Simulation summary

- monoclinic Ag₂Sr₃Sb₄ (space group C2/m): r²SCAN+rVV10 L* (CIELAB colour) 68, color coordinate a* 6, CIE b* -5, metric chroma C*ab 8
- Pd5HgAs (space group P4/mmm): r2SCAN L* (CIELAB colour) 82, color coordinate a* 0.00, CIE b* 4, metric chroma C*ab 4
- MgAuIn (space group P-62m): r2SCAN L* (CIELAB colour) 89, color coordinate a* 0.00, CIE b* -1, metric chroma C*ab 1
- bcc As: r2SCAN L* (CIELAB colour) 94, color coordinate a* -1, CIE b* 1, metric chroma C*ab 1
- monoclinic Ga₁₁Co₄Mg (space group P2/m): r2SCAN L* (CIELAB colour) 75, color coordinate a* 0.00, CIE b* -1, metric chroma C*ab 1
- BaScSb (space group I4/mmm): r²SCAN+rVV10 L* (CIELAB colour) 67, color coordinate a* -3, CIE b* 2, metric chroma C*ab 4
- Zr3ZnAl2 (space group P4/mmm): r2SCAN L* (CIELAB colour) 75, color coordinate a* 2, CIE b* -1, metric chroma C*ab 2
- monoclinic SnY₆Te₅ (space group C2/m): r²SCAN+rVV10 L* (CIELAB colour) 61, color coordinate a* -6, CIE b* 1, metric chroma C*ab 6
- hexagonal ZnCu₂RhBa₄ (space group P6̄m2): r²SCAN+rVV10 L* (CIELAB colour) 75, color coordinate a* 6, CIE b* 2, metric chroma C*ab 7
- Sm2Ni2In (space group Cmmm): r2SCAN L* (CIELAB colour) 79, color coordinate a* 1, CIE b* 3, metric chroma C*ab 3
- orthorhombic Zn₆Cu₆Sr (space group Immm): r2SCAN L* (CIELAB colour) 89, color coordinate a* 1, CIE b* 6, metric chroma C*ab 6
- tetragonal ZnRu₂Ta (space group P4/mmm): r2SCAN L* (CIELAB colour) 77, color coordinate a* -1, CIE b* -4, metric chroma C*ab 4
- cubic Pt₃Y₂La₂ (space group I2₁3): r2SCAN L* (CIELAB colour) 81, color coordinate a* -4, CIE b* 32, metric chroma C*ab 33
- orthorhombic Hf₂Mg₃Sc₂ (space group Cmmm): r2SCAN L* (CIELAB colour) 83, color coordinate a* 1, CIE b* 3, metric chroma C*ab 4
- trigonal SnInPd₄Y₂ (space group P3̄m1): r2SCAN L* (CIELAB colour) 69, color coordinate a* 18, CIE b* 6, metric chroma C*ab 19
- Ni6Cu5Si (space group Cmmm): r2SCAN L* (CIELAB colour) 82, color coordinate a* 0.00, CIE b* 7, metric chroma C*ab 7